formula & space group & system & method & remark & result \\
\hline
Ba3TiS5 & I4/mcm & Al on Ti's site & r2SCAN+rVV10 with HSE06 band edges & further charges may be stable & zero-phonon energy for electron capture at a centre of charge 0 1.98 eV; structural relaxation energy after a defect of charge 0 captures an electron 0.53 eV; avg. phonon energy (e⁻ capture at q = 0) 23 meV; lower bound on the Huang–Rhys factor S for electron capture in charge state 0 23.2; classical energy barrier to non-radiative electron capture by the defect in charge state 0 0.99 eV; luminescence band maximum for radiative capture of an electron by the defect with charge 0 1.45 eV \\
SnCdAg$_{2}$Se$_{2}$S$_{2}$ & No. 42 & tin vacancy defect & r2SCAN+rVV10 with HSE06 band edges & - & zero-phonon energy for electron capture at a centre of charge +2 0.58 eV; structural relaxation energy after a defect of charge +2 captures an electron 0.49 eV; avg. phonon energy (e⁻ capture at q = +2) 24 meV; lower bound on the Huang–Rhys factor S for electron capture in charge state +2 20.7; classical energy barrier to non-radiative electron capture by the defect in charge state +2 0.00 eV \\
wolframite-type gallium tantalate & No. 13 & titanium-for-tantalum substitution & r2SCAN with HSE06 band edges & further charges may be stable & zero-phonon energy for electron capture at a centre of charge 0 3.99 eV; structural relaxation energy after a defect of charge 0 captures an electron 1.26 eV; avg. phonon energy (e⁻ capture at q = 0) 54 meV; lower bound on the Huang–Rhys factor S for electron capture in charge state 0 23.4; classical energy barrier to non-radiative electron capture by the defect in charge state 0 1.47 eV; luminescence band maximum for radiative capture of an electron by the defect with charge 0 2.73 eV \\
benitoite-type MgKP$_{3}$O$_{9}$ & - & nitrogen-for-oxygen substitution, on the crystallographic 6k site with (x, y, z) = (0.43, 0.28, 0.25) & r2SCAN with HSE06 band edges & further charges may be stable & zero-phonon energy for electron capture at a centre of charge 0 4.50 eV; structural relaxation energy after a defect of charge 0 captures an electron 1.19 eV; avg. phonon energy (e⁻ capture at q = 0) 97 meV; lower bound on the Huang–Rhys factor S for electron capture in charge state 0 12.2; classical energy barrier to non-radiative electron capture by the defect in charge state 0 2.32 eV; luminescence band maximum for radiative capture of an electron by the defect with charge 0 3.32 eV \\
weberite calcium pyroantimonate & - & calcium-on-antimony antisite defect, 4d site at (0.25, 0.25, 0.75) & r2SCAN with HSE06 band edges & further charges may be stable & zero-phonon energy for electron capture at a centre of charge -2 1.81 eV; structural relaxation energy after a defect of charge -2 captures an electron 1.49 eV; avg. phonon energy (e⁻ capture at q = -2) 60 meV; lower bound on the Huang–Rhys factor S for electron capture in charge state -2 24.7; classical energy barrier to non-radiative electron capture by the defect in charge state -2 0.02 eV \\
CdSbS$_{2}$Cl & No. 62 & antimony-on-cadmium antisite defect & r2SCAN with HSE06 band edges & further charges may be stable & zero-phonon energy for electron capture at a centre of charge +3 1.93 eV; structural relaxation energy after a defect of charge +3 captures an electron 0.49 eV; avg. phonon energy (e⁻ capture at q = +3) 33 meV; lower bound on the Huang–Rhys factor S for electron capture in charge state +3 14.5; classical energy barrier to non-radiative electron capture by the defect in charge state +3 1.07 eV; luminescence band maximum for radiative capture of an electron by the defect with charge +3 1.44 eV \\
tetragonal sodium borohydride & No. 137 & magnesium-for-sodium substitution & r2SCAN with HSE06 band edges & further charges may be stable & ZPL position for hole capture by a center of charge -1 6.12 eV; Franck–Condon shift for hole capture at charge -1 1.52 eV; average phonon energy for hole capture in charge state -1 50 meV; Huang–Rhys factor S (lower bound, hole capture, q = -1) 30.6; classical hole capture barrier from the configuration coordinate diagram (initial charge -1) 3.48 eV; luminescence peak if a centre of charge -1 captures a hole radiatively 4.60 eV \\
SrCa8As6 & R-3 & C on As's site & r2SCAN+rVV10 with HSE06 band edges & - & zero-phonon energy for electron capture at a centre of charge 0 1.11 eV; structural relaxation energy after a defect of charge 0 captures an electron 0.39 eV; avg. phonon energy (e⁻ capture at q = 0) 24 meV; lower bound on the Huang–Rhys factor S for electron capture in charge state 0 16.7; classical energy barrier to non-radiative electron capture by the defect in charge state 0 0.32 eV; luminescence band maximum for radiative capture of an electron by the defect with charge 0 0.71 eV \\